DFT results

HSE06 predicts that Cu2SiS3 [Cmc21] has a cell volume of 427.3 Å³ and a number of formula units Z of 4. HSE06 gives Sc6Hf3TiN8 [Cm, no. 8] a volume of the conventional unit cell of 453.1 Å³ and a number of atoms in the cell of 36. r²SCAN gives W2Cu3Zn [P4/mmm, no. 123] a volume of the unit cell (6 atoms) of 79.53 Å³ and a volume per atom of 13.26 Å³. r²SCAN predicts that FeNi5P [P4/mmm] has a cell volume V of 78.34 Å³, a number of formula units Z of 1 and a volume per atom of 11.19 Å³. r²SCAN gives olivine LiInGeO4 a cell volume of 326.8 Å³ and a number of formula units Z of 4. PBEsol predicts that Ba2ZnP2 [Ibam] has a volume of the conventional unit cell of 550.4 Å³, a number of formula units Z of 4 and a volume per atom of 27.52 Å³. r2SCAN+rVV10 gives SrSn2Se4 [Ama2, no. 40] a volume of the unit cell of 853.2 Å³ and a number of formula units Z of 4. PBEsol gives CuAlSTe [Ama2, no. 40] a unit cell volume (32 atoms) of 710.1 Å³. r²SCAN gives Dy2FeC4 [Ibam, no. 72] a volume of the conventional unit cell (28 atoms) of 358.1 Å³ and a volume per atom of 12.79 Å³. r²SCAN gives Al3B3Sb4As2 [P3m1] a cell volume V (Z = 1) of 262.0 Å³. r²SCAN predicts that Cd4ZnSe2Te3 [R3m, no. 160] has a unit cell volume (hexagonal axes, 30 atoms) of 937.9 Å³. r²SCAN gives La4Al2O [I4/mmm, no. 139] a volume of the unit cell (Z = 2) of 404.4 Å³.